{"formula": "Au2Cu2SnIn", "sg": "I4mm", "xc": "PBEsol", "cell volume V (Z = 2) [Å³]": 210.3}
{"formula": "Be3Al2Si6O18", "sg": "P6/mcc", "xc": "r2SCAN", "cell volume [Å³]": 677.4, "number of formula units Z": 2}
{"formula": "C4Cl3CoO4Pb", "sg": "R3", "xc": "rVV10", "volume of the unit cell (hexagonal axes, 39 atoms) [Å³]": 779.6}
{"formula": "Ba3SrHf2S8", "sg": "C2", "xc": "MACE-MPA-0 (machine-learned potential)", "unit cell volume [Å³]": 864.5, "number of formula units Z": 2}
{"formula": "KAgCdSeS", "sg": "P-1", "xc": "PBEsol", "conventional cell volume [Å³]": 266.6, "number of formula units Z": 2}
{"formula": "CdAs2", "sg": "Pna21", "xc": "LDA", "unit cell volume [Å³]": 314.3, "number of formula units Z": 4}
{"formula": "LiRhSe2", "sg": "P-3m1", "xc": "HSE06", "cell volume [Å³]": 71.32, "number of formula units Z": 1}
{"formula": "CoAu7", "sg": "Fm-3m", "xc": "WC", "remark": "not the ground state", "unit cell volume [Å³]": 528.8, "number of formula units Z": 4, "volume per atom [Å³]": 16.52}